Simulation summary

According to r2SCAN with HSE06 band edges, the F vacancy (V_F) in ZrF4 (P21/c, No. 14) (lattice site 4e (0.14, 0.66, 0.52), growth environment where the defect forms most readily) has a defect formation energy at the valence band maximum (q = +1) of -6.32 eV and a defect formation energy at the valence band maximum (q = 0) of 0.66 eV. According to r2SCAN with HSE06 band edges, the vanadium vacancy (Vac_V) in YVO4 (I41/amd, No. 141) (growth conditions giving the lowest defect formation energy) (remark: further charges may be stable) has a defect formation energy at the valence band maximum (q = +3) of 1.48 eV, a defect formation energy at the valence band maximum (q = +2) of 1.56 eV, a defect formation energy at the valence band maximum (q = +1) of 3.32 eV, a defect formation energy at the valence band maximum (q = 0) of 6.30 eV, a defect formation energy at the valence band maximum (q = -1) of 9.20 eV and a defect formation energy at the valence band maximum (q = -2) of 13.10 eV. At the r2SCAN with HSE06 band edges level, the Ca vacancy (V_Ca) in beta-CaB4O7 (growth conditions giving the lowest defect formation energy) shows a defect formation energy at the valence band maximum (q = +2) of 3.06 eV, a defect formation energy at the valence band maximum (q = -1) of 5.10 eV and a defect formation energy at the valence band maximum (q = -2) of 7.25 eV. At the r2SCAN+rVV10 with HSE06 band edges level, a substitutional Cr impurity at the Cd site (Cr_Cd) in ordered CdTe0.2S0.8 (I-4m2, No. 119) (Wyck. 2a, frac. coords. 0 0 0, most defect-favoring growth limit) shows a defect formation energy at the valence band maximum (q = +2) of 0.81 eV, a defect formation energy at the valence band maximum (q = +1) of 0.52 eV, a defect formation energy at the valence band maximum (q = 0) of 0.93 eV and a defect formation energy at the valence band maximum (q = -1) of 2.70 eV. At the r2SCAN with HSE06 band edges level, a substitutional N impurity at the Se site (N_Se) in CuInSeS (Cc, No. 9) (growth conditions giving the lowest defect formation energy) shows a defect formation energy at the valence band maximum (q = 0) of 3.29 eV and a defect formation energy at the valence band maximum (q = -1) of 3.34 eV. According to r2SCAN with HSE06 band edges, Li on Mg's site in MgSn2O3 (Pnma) (in the growth that favours it most) has a defect formation energy at the valence band maximum (q = 0) of 0.67 eV and a defect formation energy at the valence band maximum (q = -1) of 0.71 eV. At the r2SCAN+rVV10 with HSE06 band edges level, a substitutional Te impurity at the Sb site (Te_Sb) in Ca2Sb (I4/mmm, No. 139) (growth conditions giving the lowest defect formation energy) (remark: further charges may be stable) shows a defect formation energy at the valence band maximum (q = +1) of -0.10 eV. According to r2SCAN+rVV10 with HSE06 band edges, an interstitial H atom (H_i) in ordered HgGe0.5Si0.5As2 (I-4, No. 82) (growth conditions giving the lowest defect formation energy) has a defect formation energy at the valence band maximum (q = +1) of 1.04 eV and a defect formation energy at the valence band maximum (q = 0) of 1.13 eV. According to r2SCAN with HSE06 band edges, Ag vacancy in Ag3BO3 (R-3c) (in equilibrium with the phases into which the crystal would decompose) (remark: further charges may be stable) has a defect formation energy at the valence band maximum (q = 0) of 1.18 eV and a defect formation energy at the valence band maximum (q = -1) of 1.99 eV. According to r2SCAN+rVV10 with HSE06 band edges, Al vacancy in Al4(P2S6)3 (C2) (site 2a at 0 0.35 0, in the growth that favours it most) has a defect formation energy at the valence band maximum (q = -2) of 3.95 eV and a defect formation energy at the valence band maximum (q = -3) of 5.44 eV. At the r2SCAN+rVV10 with HSE06 band edges level, a substitutional Ti impurity at the vanadium site (Ti_V) in shcherbinaite (V2O5) (growth conditions giving the lowest defect formation energy) shows a defect formation energy at the valence band maximum (q = +2) of -0.86 eV, a defect formation energy at the valence band maximum (q = 0) of 2.10 eV and a defect formation energy at the valence band maximum (q = -1) of 3.46 eV. At the r2SCAN+rVV10 with HSE06 band edges level, the In vacancy (V_In) in AgMg2InSe4 (I-42m, No. 121) (growth conditions giving the lowest defect formation energy) (remark: further charges may be stable) shows a defect formation energy at the valence band maximum (q = +3) of 1.98 eV, a defect formation energy at the valence band maximum (q = +2) of 1.84 eV, a defect formation energy at the valence band maximum (q = +1) of 2.26 eV, a defect formation energy at the valence band maximum (q = 0) of 2.82 eV, a defect formation energy at the valence band maximum (q = -1) of 4.02 eV and a defect formation energy at the valence band maximum (q = -2) of 5.39 eV.